Computed values

| formula | space group | method | result |
|---|---|---|---|
| Ni5PdZn6 | Cmmm | r2SCAN meta-GGA | interband ε2 (3 eV) 8.3; interband ε2 (5 eV) 7.2 |
| Sc₅GeTe₅ | C2/m | r2SCAN+rVV10 | interband ε2 (0.5 eV) 3.4; interband ε2 (0.75 eV) 3.6; interband ε2 (1 eV) 4.2; interband ε2 (1.25 eV) 6.0; interband ε2 (1.5 eV) 9.3; interband ε2 (2 eV) 10 |
| Ti2Ni2Pt | P4/mbm | r2SCAN meta-GGA | interband ε2 (0.5 eV) 56; interband ε2 (0.75 eV) 49; interband ε2 (1 eV) 50; interband ε2 (1.25 eV) 30; interband ε2 (1.5 eV) 23; interband ε2 (2 eV) 20 |
| BaSr₂Au₉ | R3̄m | r2SCAN meta-GGA | interband ε2 (0.5 eV) 82; interband ε2 (0.75 eV) 60; interband ε2 (1 eV) 40; interband ε2 (1.25 eV) 25; interband ε2 (1.5 eV) 19; interband ε2 (2 eV) 8.7 |
| TiCu₂Al₃ | Cmmm | r2SCAN meta-GGA | interband ε2 (3 eV) 17; interband ε2 (5 eV) 10 |
| Sc2CoAl4Si2 | I4/mmm | r2SCAN meta-GGA | interband ε2 (3 eV) 17; interband ε2 (5 eV) 15 |
| SrCaSn6 | P4/mmm | r2SCAN meta-GGA | interband ε2 (3 eV) 5.7; interband ε2 (5 eV) 5.0 |
| CaCoPN | P4/nmm | r2SCAN meta-GGA | interband ε2 (3 eV) 7.0; interband ε2 (5 eV) 5.4 |
| Ba2Ag15Sn2 | R-3m | r2SCAN meta-GGA | interband ε2 (0.5 eV) 110; interband ε2 (0.75 eV) 76; interband ε2 (1 eV) 51; interband ε2 (1.25 eV) 33; interband ε2 (1.5 eV) 20; interband ε2 (2 eV) 11 |
| Pd₂AgBi | Fm3̄m | r2SCAN meta-GGA | interband ε2 (3 eV) 19; interband ε2 (5 eV) 6.7 |
| BaPdZn₂Ga | Imm2 | r2SCAN meta-GGA | interband ε2 (0.5 eV) 45; interband ε2 (0.75 eV) 33; interband ε2 (1 eV) 39; interband ε2 (1.25 eV) 34; interband ε2 (1.5 eV) 22; interband ε2 (2 eV) 12 |
| SrMg₂InSn | I4mm | r2SCAN meta-GGA | interband ε2 (0.5 eV) 7.7; interband ε2 (0.75 eV) 4.1; interband ε2 (1 eV) 9.3; interband ε2 (1.25 eV) 17; interband ε2 (1.5 eV) 24; interband ε2 (2 eV) 24 |
| In5GaSn4 | P4/mmm | r2SCAN meta-GGA | interband ε2 (0.5 eV) 81; interband ε2 (0.75 eV) 85; interband ε2 (1 eV) 53; interband ε2 (1.25 eV) 35; interband ε2 (1.5 eV) 26; interband ε2 (2 eV) 13 |
| ZrPSe | Immm | r2SCAN meta-GGA | interband ε2 (0.5 eV) 26; interband ε2 (0.75 eV) 15; interband ε2 (1 eV) 9.4; interband ε2 (1.25 eV) 6.4; interband ε2 (1.5 eV) 5.3; interband ε2 (2 eV) 6.3 |
| Y₆GaAl₂ | Immm | r2SCAN meta-GGA | interband ε2 (3 eV) 9.2; interband ε2 (5 eV) 5.3 |
| Nb4InC2S | P-6m2 | r2SCAN meta-GGA | interband ε2 (3 eV) 15; interband ε2 (5 eV) 12 |
| TiAs₂Te₆ | C2/m | r2SCAN+rVV10 | interband ε2 (3 eV) 19; interband ε2 (5 eV) 4.5 |
| Co3Be2Si | P-3m1 | r2SCAN meta-GGA | interband ε2 (0.5 eV) 21; interband ε2 (0.75 eV) 16; interband ε2 (1 eV) 16; interband ε2 (1.25 eV) 18; interband ε2 (1.5 eV) 18; interband ε2 (2 eV) 19 |
| Ag₅Se₂F | Cm | r2SCAN meta-GGA | interband ε2 (0.5 eV) 5.2; interband ε2 (0.75 eV) 5.6; interband ε2 (1 eV) 11; interband ε2 (1.25 eV) 9.9; interband ε2 (1.5 eV) 8.4; interband ε2 (2 eV) 8.7 |
| Cs2PdI6 | Fm-3m | r2SCAN+rVV10 | interband ε2 (0.5 eV) 0.05; interband ε2 (0.75 eV) 3.2; interband ε2 (1 eV) 6.1; interband ε2 (1.25 eV) 13; interband ε2 (1.5 eV) 11; interband ε2 (2 eV) 1.5 |
| La₃Mg₄In₄ | Immm | r2SCAN meta-GGA | interband ε2 (0.5 eV) 27; interband ε2 (0.75 eV) 27; interband ε2 (1 eV) 31; interband ε2 (1.25 eV) 25; interband ε2 (1.5 eV) 30; interband ε2 (2 eV) 28 |
| La2CuGa3 | P-6m2 | r2SCAN meta-GGA | interband ε2 (0.5 eV) 56; interband ε2 (0.75 eV) 52; interband ε2 (1 eV) 28; interband ε2 (1.25 eV) 16; interband ε2 (1.5 eV) 24; interband ε2 (2 eV) 13 |
| ordered Zr₂Se₂.₅S₀.₅ | C2/m | r2SCAN meta-GGA | interband ε2 (3 eV) 6.8; interband ε2 (5 eV) 8.1 |
| ScHf2Cu4Ge4 | Immm | r2SCAN meta-GGA | interband ε2 (3 eV) 19; interband ε2 (5 eV) 10 |
| MnCo₃ | I4/mmm | r2SCAN meta-GGA | interband ε2 (3 eV) 14; interband ε2 (5 eV) 7.7 |
| Pd5Bi | C2/m | r2SCAN meta-GGA | interband ε2 (3 eV) 11; interband ε2 (5 eV) 5.6 |
| HoFe₂B₂ | I4/mmm | r2SCAN meta-GGA | interband ε2 (3 eV) 14; interband ε2 (5 eV) 8.1 |
| Hf₃Rh₂CuGaAl₂ | Amm2 | r2SCAN meta-GGA | interband ε2 (3 eV) 16; interband ε2 (5 eV) 11 |
| Hf₃CuAu₂Zn₃ | P6̄2m | r2SCAN meta-GGA | interband ε2 (0.5 eV) 47; interband ε2 (0.75 eV) 31; interband ε2 (1 eV) 23; interband ε2 (1.25 eV) 35; interband ε2 (1.5 eV) 31; interband ε2 (2 eV) 25 |
| Mn₂FeB₂ | P4/mbm | r2SCAN meta-GGA | interband ε2 (0.5 eV) 85; interband ε2 (0.75 eV) 75; interband ε2 (1 eV) 51; interband ε2 (1.25 eV) 39; interband ε2 (1.5 eV) 31; interband ε2 (2 eV) 23 |
| VCrIrSi | F-43m | r2SCAN meta-GGA | interband ε2 (3 eV) 18; interband ε2 (5 eV) 11 |
| IrBi₄ | I4₁/a | r2SCAN+rVV10 | interband ε2 (0.5 eV) 81; interband ε2 (0.75 eV) 63; interband ε2 (1 eV) 55; interband ε2 (1.25 eV) 39; interband ε2 (1.5 eV) 29; interband ε2 (2 eV) 21 |